Zn₂PtCo [P4/mmm]; r²SCAN; volume-normalized absorption cross section of a small nanosphere in water (400–700 nm): 16 μm²/μm³; volume-normalized absorption cross section of a small nanosphere in water (700–1350 nm): 4.4 μm²/μm³
Y5RhSe4 [I4/mmm]; r²SCAN; volume-normalized absorption cross section of a small nanosphere in water (400–700 nm): 20 μm²/μm³; volume-normalized absorption cross section of a small nanosphere in water (700–1350 nm): 15 μm²/μm³
Au₂Cu₃Sr [P6/mmm]; r²SCAN; volume-normalized absorption cross section of a small nanosphere in water (400–700 nm): 28 μm²/μm³; volume-normalized absorption cross section of a small nanosphere in water (700–1350 nm): 4.5 μm²/μm³
PrZn [Pm-3m]; r²SCAN; volume-normalized absorption cross section of a small nanosphere in water (400–700 nm): 16 μm²/μm³; volume-normalized absorption cross section of a small nanosphere in water (700–1350 nm): 5.1 μm²/μm³